* LiPN2 [I-42d], (001) surface, ending in half a plane of N over LiP: DFT (r2SCAN) occupied surface-state energy referenced to the valence band top 0.49 eV, energy of the lowest unoccupied surface state below the CBM 0.15 eV, azimuthally averaged tensile surface stress 0.7 N/m
* barite (BaSO$_4$), (100)-oriented surface, BaO termination above 3 O: DFT (r2SCAN) occupied surface-state energy referenced to the valence band top 0.41 eV, azimuthally averaged tensile surface stress 0.2 N/m